Crystal  Symmetry  Functional  Result
L12-ordered CrPt₃  -  r²SCAN  unit cell volume (Z = 1) 59.13 Å³
CsLiZrF₆  P312  GGA-PBEsol  unit cell volume 166.9 Å³; number of formula units Z 1
Al₅N₄P  Imm2  rMS-RPBEl  unit cell volume 243.8 Å³; number of formula units Z 2
PdNiGe₂  Pmn2₁  r²SCAN  unit cell volume (Z = 2) 118.4 Å³
Ga₃AlN₂As₂  P3m1  GGA-PBEsol  unit cell volume 130.2 Å³; number of formula units Z 1; volume per atom 16.28 Å³
AuAlWO6  Pmma  r²SCAN  unit cell volume 234.9 Å³; number of atoms in the cell 18
BiInTe₃  R3̄m  r2SCAN+rVV10  unit cell volume (hexagonal axes) 997.5 Å³; number of atoms in the cell 30
Mg₂GeO₄  P3̄m1  r²SCAN  unit cell volume 153.7 Å³; number of atoms in the cell 14